Computed values

| Formula | Symmetry | Method | Electron effective mass for density of states calculations [m_e] | Conduction-band effective DOS at 300 K [cm⁻³] | gap to the next-higher conduction band [eV] | mh [m_e] | Hole DOS effective mass [m_e] | Effective valence band density of states (300 K) [cm⁻³] |
|---|---|---|---|---|---|---|---|---|
| Na3BP2 | P2_1/c | DFT (r2SCAN) | 2.1 | 7.4e+19 | 0.06 | 1.4 | 1.6 | 5e+19 |